According to r2SCAN+rVV10, C28H34Cl4Cu2N4O2 (space group P1) has a number of electrons in occupied 2p states per N atom of 3.4, an occupied N 2p band centre relative to the VBM of -5.24 eV, a number of electrons in occupied 1s states per H atom of 0.6, an occupied H 1s band centre relative to the VBM of -5.74 eV, a number of electrons in occupied 3d states per Cu atom of 9.3 and an occupied Cu 3d band centre relative to the VBM of -2.11 eV.
According to r2SCAN with HSE06 band edges, Nb on Hf's site in Ba2HfTiO6 (space group P4mm) has an unpaired electron count at charge +1 of 0.00, an unpaired electron count at charge 0 of 1 and an unpaired electron count at charge -1 of 2.
According to r2SCAN+D3(BJ), IrPS3Se (space group P-1) has an a of 5.870 Å, a cell parameter along the b axis of 6.817 Å and a c-axis length of 6.817 Å.
According to r2SCAN, calcium palladium fluoride (CaPdF4) (space group I-4m2) has an electric field gradient V_zz at Ca of 0.195 ×10²¹ V/m², a η_Q(Ca) of 0.00, a magnitude of the Ca quadrupole coupling constant of 0.193 MHz, a highest ν_NQR(Ca) of 0.041 MHz, an electric field gradient V_zz at F of 13.7 ×10²¹ V/m² and a η_Q(F) of 0.53.